With DFT (r2SCAN), we obtain for IrO3 (R-3c) (-2% biaxial strain in the (11-20) plane) a strain component in the direction normal to (11-20) of 0.919 %. With hybrid DFT (HSE06), we obtain for Zn<sub>3</sub>Cd<sub>2</sub>SSe<sub>4</sub> (R3m) (under biaxial strain of -4.5% in the (11-20) plane) a strain component in the direction normal to (11-20) of 4.317 %. Calculations on GaSnAgF<sub>6</sub> (P312) (under biaxial strain of -2% in the (11-20) plane) with DFT (r2SCAN) yield a strain component in the direction normal to (11-20) of 4.017 %.